Task: estimate the HSE06 result for Bi$_{2}$UO$_{6}$ in P$\bar{3}$m1.
Answer: mean electron mass 3.32 m_e

Q: What does r2SCAN give for RuNaKF$_{6}$ in P$\bar{3}$1c?
A: The mean electron mass is 47.00 m_e.

Task: estimate the HISS result for AgSr2LaSe4 in P2/m.
Answer: mean electron mass 0.45 m_e

Q: What does r2SCAN give for ZnAg$_{2}$O$_{2}$ in Ibam?
A: The mean electron mass is 0.41 m_e.

Q: What does r2SCAN give for CaSr$_{2}$BN$_{3}$ in P4/mmm?
A: The mean electron mass is 0.33 m_e.

Q: What does r2SCAN give for Ba$_{5}$I$_{2}$O$_{12}$ in Pnma?
A: The mean electron mass is 0.81 m_e.

Task: estimate the r2SCAN result for ScAsO$_{3}$ in R3m.
Answer: mean electron mass 1.40 m_e

Q: What does PBEsol give for pyrite platinum dinitride (uniaxial strain ∥ [001]: +1.5%) (remark: doubtful)?
A: The mean electron mass is 0.57 m_e.

Task: estimate the PBEsol result for ordered CsLaTe$_{0.5}$Se$_{1.5}$ in P3m1 ((11$\bar{2}$0)-plane biaxial strain: +2%) (remark: doubtful).
Answer: mean electron mass 0.57 m_e

Task: estimate the r2SCAN result for silicon dioxide in Pnnm.
Answer: mean electron mass 0.57 m_e
In experiments on SiO2 (amorphous), the electron mass is 0.5 m_e (film, tunnelling effective mass, thermally grown thin oxide, Fowler-Nordheim tunnelling).

Task: estimate the HSE06 result for digallium pentatelluride in I4/m (uniaxial strain ∥ [100]: +3%) (remark: doubtful).
Answer: mean electron mass 0.21 m_e

Task: estimate the r2SCAN result for CeLaAsO$_{2}$ in I4mm.
Answer: mean electron mass 13.00 m_e